First-principles data

orthorhombic Y$_3$GaO$_6$ in Cmc2$_1$, no. 36, conduction-band electrons; r2SCAN + spin-orbit coupling; highest power factor over relaxation time (300 K) 2.8 ×10¹⁰ W/(m K² s); highest power factor over relaxation time (600 K) 7.5 ×10¹⁰ W/(m K² s); highest power factor over relaxation time (900 K) 13 ×10¹⁰ W/(m K² s)
ZnIn2Se2S2 in P1, electrons; HSE06 + spin-orbit coupling; highest power factor over relaxation time (300 K) 1.7 ×10¹⁰ W/(m K² s); highest power factor over relaxation time (600 K) 4.7 ×10¹⁰ W/(m K² s); highest power factor over relaxation time (900 K) 8.3 ×10¹⁰ W/(m K² s)
Ba2NdBiO6 in C2/m, holes; HSE06 hybrid DFT; highest power factor over relaxation time (300 K) 37 ×10¹⁰ W/(m K² s); highest power factor over relaxation time (600 K) 56 ×10¹⁰ W/(m K² s); highest power factor over relaxation time (900 K) 65 ×10¹⁰ W/(m K² s)
tetragonal ReGaSi in P4/nmm, no. 129, conduction-band electrons; HSE06 + spin-orbit coupling; highest power factor over relaxation time (300 K) 15 ×10¹⁰ W/(m K² s); highest power factor over relaxation time (600 K) 46 ×10¹⁰ W/(m K² s); highest power factor over relaxation time (900 K) 79 ×10¹⁰ W/(m K² s)